Computed values

With r²SCAN, we obtain for scandium rhodium silicide (Sc3RhSi3) (C2/m) a Sc 3d contribution to N(EF) in states per eV per Sc atom of 0.64, a Rh 4d contribution to N(EF) in states per eV per Rh atom of 0.50 and a Si 3p contribution to N(EF) in states per eV per Si atom of 0.22.

With r²SCAN, we obtain for intermetallic ZrBi (Cmcm) a Zr 4d contribution to N(EF) in states per eV per Zr atom of 1.02, a Bi 6s contribution to N(EF) in states per eV per Bi atom of 0.010 and a Bi 6p contribution to N(EF) in states per eV per Bi atom of 0.17.

Calculations on intermetallic Sc2Rh4GaAl (P4/mmm) with r²SCAN yield a Sc 3d contribution to N(EF) in states per eV per Sc atom of 0.13, a Rh 4d contribution to N(EF) in states per eV per Rh atom of 0.085, a Ga 4s contribution to N(EF) in states per eV per Ga atom of 0.002, a Ga 4p contribution to N(EF) in states per eV per Ga atom of 0.13 and an Al 3p contribution to N(EF) in states per eV per Al atom of 0.12.

With r²SCAN, we obtain for intermetallic Au2ZnAl2 (Pmmn) an Au 5d contribution to N(EF) in states per eV per Au atom of 0.060, a Zn 3d contribution to N(EF) in states per eV per Zn atom of 0.007 and an Al 3p contribution to N(EF) in states per eV per Al atom of 0.32.

Calculations on Y2MoRu3 (R-3m) with r²SCAN yield an Y 4d contribution to N(EF) in states per eV per Y atom of 0.33, a Mo 4d contribution to N(EF) in states per eV per Mo atom of 0.59 and a Ru 4d contribution to N(EF) in states per eV per Ru atom of 0.78.

Calculations on Mg3Ni8In (R3m) with r²SCAN yield a Ni 3d contribution to N(EF) in states per eV per Ni atom of 1.03, an In 5s contribution to N(EF) in states per eV per In atom of 0.25 and an In 5p contribution to N(EF) in states per eV per In atom of 0.31.

Calculations on Y2RhIn3 (Pmm2) with r²SCAN yield an Y 4d contribution to N(EF) in states per eV per Y atom of 0.57, a Rh 4d contribution to N(EF) in states per eV per Rh atom of 0.61, an In 5s contribution to N(EF) in states per eV per In atom of 0.022 and an In 5p contribution to N(EF) in states per eV per In atom of 0.37.

Calculations on Ti2Ni2RhPtAl2 (P-4m2) with r²SCAN yield a Ti 3d contribution to N(EF) in states per eV per Ti atom of 0.47, a Ni 3d contribution to N(EF) in states per eV per Ni atom of 0.47, a Rh 4d contribution to N(EF) in states per eV per Rh atom of 0.29, a Pt 5d contribution to N(EF) in states per eV per Pt atom of 0.16 and an Al 3p contribution to N(EF) in states per eV per Al atom of 0.16.

Calculations on ZrCuAs2 (I4/mmm) with r²SCAN yield a Zr 4d contribution to N(EF) in states per eV per Zr atom of 0.73, a Cu 3d contribution to N(EF) in states per eV per Cu atom of 0.065, an As 4s contribution to N(EF) in states per eV per As atom of 0.028 and an As 4p contribution to N(EF) in states per eV per As atom of 0.16.

Calculations on CuTi16S32 (R3m) with r²SCAN yield a Cu 3d contribution to N(EF) in states per eV per Cu atom of 0.046, a Ti 3d contribution to N(EF) in states per eV per Ti atom of 0.32 and a S 3p contribution to N(EF) in states per eV per S atom of 0.040.

With r²SCAN, we obtain for aluminum titanium nitride (Al2Ti5N3) (R-3m) an Al 3p contribution to N(EF) in states per eV per Al atom of 0.12, a Ti 3d contribution to N(EF) in states per eV per Ti atom of 0.89 and a N 2p contribution to N(EF) in states per eV per N atom of 0.11.

Calculations on Ca3Cu3Al8 (C2/m) with r²SCAN yield a Ca 3d contribution to N(EF) in states per eV per Ca atom of 0.36, a Cu 3d contribution to N(EF) in states per eV per Cu atom of 0.084 and an Al 3p contribution to N(EF) in states per eV per Al atom of 0.29.

Calculations on intermetallic Co2Ni9Ir (P4/mmm) with r²SCAN yield a Co 3d contribution to N(EF) in states per eV per Co atom of 1.10, a Ni 3d contribution to N(EF) in states per eV per Ni atom of 1.02 and an Ir 5d contribution to N(EF) in states per eV per Ir atom of 1.00.

Calculations on NaYbP2S6 (P-1) with r²SCAN yield an Yb 5d contribution to N(EF) in states per eV per Yb atom of 0.063, an Yb 4f contribution to N(EF) in states per eV per Yb atom of 2.95, a P 3p contribution to N(EF) in states per eV per P atom of 0.034 and a S 3p contribution to N(EF) in states per eV per S atom of 0.34.

With r²SCAN, we obtain for lanthanum iridium germanide (La4IrGe3) (Pmm2) a La 5d contribution to N(EF) in states per eV per La atom of 0.80, a La 4f contribution to N(EF) in states per eV per La atom of 0.096, an Ir 5d contribution to N(EF) in states per eV per Ir atom of 0.43, a Ge 4s contribution to N(EF) in states per eV per Ge atom of 0.032 and a Ge 4p contribution to N(EF) in states per eV per Ge atom of 0.41.

Calculations on Sc2TiRh3 (Cmmm) with r²SCAN yield a Sc 3d contribution to N(EF) in states per eV per Sc atom of 0.42, a Ti 3d contribution to N(EF) in states per eV per Ti atom of 1.23 and a Rh 4d contribution to N(EF) in states per eV per Rh atom of 0.57.

With r2SCAN+rVV10, we obtain for scandium bismuth antimonide (Sc4Bi3Sb) (P2/c) a Sc 3d contribution to N(EF) in states per eV per Sc atom of 0.22, a Bi 6s contribution to N(EF) in states per eV per Bi atom of 0.001, a Bi 6p contribution to N(EF) in states per eV per Bi atom of 0.083, a Sb 5s contribution to N(EF) in states per eV per Sb atom of 0.001 and a Sb 5p contribution to N(EF) in states per eV per Sb atom of 0.068.

With r²SCAN, we obtain for barium zirconium iridium oxide (Ba2ZrIrO6) (Fm-3m) a Ba 5d contribution to N(EF) in states per eV per Ba atom of 0.054, a Zr 4d contribution to N(EF) in states per eV per Zr atom of 0.041, an Ir 5d contribution to N(EF) in states per eV per Ir atom of 2.04 and an O 2p contribution to N(EF) in states per eV per O atom of 0.22.

With r²SCAN, we obtain for intermetallic Ca2PtZn5 (Cmcm) a Ca 3d contribution to N(EF) in states per eV per Ca atom of 0.51, a Pt 5d contribution to N(EF) in states per eV per Pt atom of 0.18 and a Zn 3d contribution to N(EF) in states per eV per Zn atom of 0.007.

Calculations on lanthanum nickel antimonide (LaNiSb) (I41md) with r²SCAN yield a La 5d contribution to N(EF) in states per eV per La atom of 0.74, a La 4f contribution to N(EF) in states per eV per La atom of 0.061, a Ni 3d contribution to N(EF) in states per eV per Ni atom of 0.39, a Sb 5s contribution to N(EF) in states per eV per Sb atom of 0.007 and a Sb 5p contribution to N(EF) in states per eV per Sb atom of 0.21.

With r²SCAN, we obtain for Zr2Co2Ir2ZnIn (P-4m2) a Zr 4d contribution to N(EF) in states per eV per Zr atom of 0.33, a Co 3d contribution to N(EF) in states per eV per Co atom of 0.24, an Ir 5d contribution to N(EF) in states per eV per Ir atom of 0.22, a Zn 3d contribution to N(EF) in states per eV per Zn atom of 0.009, an In 5s contribution to N(EF) in states per eV per In atom of 0.022 and an In 5p contribution to N(EF) in states per eV per In atom of 0.19.

Calculations on yttrium hafnium indium nitride (Y2Hf4In3N3) (C2/c) with r²SCAN yield an Y 4d contribution to N(EF) in states per eV per Y atom of 0.45, a Hf 5d contribution to N(EF) in states per eV per Hf atom of 0.46, an In 5s contribution to N(EF) in states per eV per In atom of 0.035, an In 5p contribution to N(EF) in states per eV per In atom of 0.16 and a N 2p contribution to N(EF) in states per eV per N atom of 0.053.

Calculations on intermetallic LaAgAl2 (Cmcm) with r²SCAN yield a La 5d contribution to N(EF) in states per eV per La atom of 1.10, a La 4f contribution to N(EF) in states per eV per La atom of 0.078, an Ag 4d contribution to N(EF) in states per eV per Ag atom of 0.091 and an Al 3p contribution to N(EF) in states per eV per Al atom of 0.48.

Calculations on La12Ni6Si (Im-3) with r²SCAN yield a La 5d contribution to N(EF) in states per eV per La atom of 1.08, a La 4f contribution to N(EF) in states per eV per La atom of 0.12, a Ni 3d contribution to N(EF) in states per eV per Ni atom of 0.27 and a Si 3p contribution to N(EF) in states per eV per Si atom of 0.40.